Simulation summary

Within r2SCAN, La7Ir5In6Ge3 (P-6) is found to have a 5d-projected electron count per La site in the occupied bands of 2.1, an occupied La 5d band center relative to the Fermi level of -2.38 eV, a 4f-projected electron count per La site in the occupied bands of 0.2, an occupied La 4f band center relative to the Fermi level of -1.56 eV, a 5d-projected electron count per Ir site in the occupied bands of 8.1 and an occupied Ir 5d band center relative to the Fermi level of -2.38 eV. LaCuIn4 (Cmcm) was studied in r2SCAN, where its magnitude of CQ(Cu) equals 3.01 MHz and its highest ν_NQR(Cu) equals 1.65 MHz. Within r2SCAN, TiCoP (Pnma) (remark: may be too low, without LO-TO splitting) is found to have a frequency of the highest phonon mode of 449 cm⁻¹. LaGaOS2 (Pca21) was studied in HSE06, where its optical dielectric constant equals 5.17, its real part of the refractive index equals 2.27, its birefringence Δn equals 0.069, its below-gap reflectance equals 0.151 and its electronic polarizability αe equals 14.0 Å³ per formula unit. AgGa2Br8 (C2/m) was studied in r2SCAN+rVV10 shifted to the HSE06 gap, where its refractive index at 589 nm in a direction 8° from the a axis equals 1.84, its refractive index nb at 589 nm equals 2.33 and its refractive index (589 nm, nearly ⊥ ab plane) equals 2.08. Within PBEsol, a MgAuBiTe3(100) slab (P21/m) (8.4-Å-thick slab) is found to have a CBM depth below vacuum of 3.94 eV. ZrS2 (R-3m) was studied in r2SCAN+rVV10 shifted to the HSE06 gap, where its n(E ⊥ c) at 589 nm equals 3.41 and its refractive index along the c axis at 589 nm equals 2.79. As measured, ZrS2 (P-3m1) has a refractive index of 3.14 (in the basal plane) and a refractive index of 1.74 (along c). CoNSe (C2/m) was studied in r2SCAN+rVV10, where its logarithmic volume derivative of the magnetic moment equals 0.39 and its bulk modulus B equals 11.0 GPa. CoRh6Ga (C2/m) was studied in r2SCAN, where its minimum Rh–Rh interatomic distance equals 2.63 angstrom, its shortest Co–Rh distance equals 2.65 angstrom and its shortest Rh–Ga distance equals 2.67 angstrom. Within HISS, BeP2 (C2/c) is found to have a volume of 15.6 A^3/atom. Within r2SCAN, LaTa2Al4 (I4/mmm) is found to have a 3p-projected electron count per Al site in the occupied bands of 2.2 and an occupied Al 3p band center relative to the Fermi level of -2.81 eV. Within r2SCAN, β-Ti3Au (Pm-3n) is found to have a ΔEf of -0.38 eV atom⁻¹. a film of TiAlN2(110) [rock salt (100)] on InAs(110), fit 2 was studied in r2SCAN+rVV10 with HSE06 band edges (remark: this method failed a lab check: a barrier's change between two metals on one substrate), where its n-SBH equals -0.303 eV and its p-SBH equals 0.593 eV.